Calculated properties

LiFeBr2I2 in C2 was studied in SevenNet-0 (machine-learned potential), where its cell volume (12 atoms) equals 447.5 Å³.

Within EAM (force field), tetragonal PdAuPb4 in #97 (remark: doubtful: it relaxed to a cell whose proportions differ from the given one's by over 8%) is found to have a cell volume V (Z = 2) of 308.3 Å³ and a volume per atom of 25.70 Å³.